DFT results

Task: estimate the optB86b-vdW result for monoclinic mercury(IV) fluoride (HgF$_{4}$) [P2$_{1}$/c].
Answer: conventional cell volume (Z = 2) 144.1 Å³ and volume per atom 14.41 Å³

Q: What does PBEsol+D3(BJ) give for cubic stannic sulfide (SnS$_{2}$) [Fd$\bar{3}$m]?
A: The conventional cell volume (Z = 16) is 1076 Å³.

Task: estimate the r2SCAN result for monoclinic CsRbZnSn [P2$_{1}$/m].
Answer: conventional cell volume (Z = 2) 332.6 Å³

Q: What does PET-OMat-S+D3(BJ) (machine-learned potential) give for Sb2SSe2 [R3m]?
A: The conventional cell volume (hexagonal axes, 15 atoms) is 384.9 Å³.

Task: estimate the r²SCAN+rVV10 result for monoclinic InAl$_{2}$Br$_{8}$ [C2/m].
Answer: conventional cell volume (22 atoms) 717.0 Å³

Q: What does r2SCAN give for tetragonal ScHf$_{4}$C$_{5}$ [I4/m]?
A: The conventional cell volume is 250.2 Å³, the number of atoms in the cell is 20 and the volume per atom is 12.51 Å³.

Q: What does HSE06 give for tetragonal AgCuZnSiS$_{4}$ [I$\bar{4}$]?
A: The conventional cell volume (16 atoms) is 313.7 Å³ and the volume per atom is 19.60 Å³.

Q: What does LDA give for tetragonal NaFeSe$_{2}$ [I$\bar{4}$m2] (remark: not the ground state; doubtful)?
A: The conventional cell volume (Z = 2) is 155.9 Å³.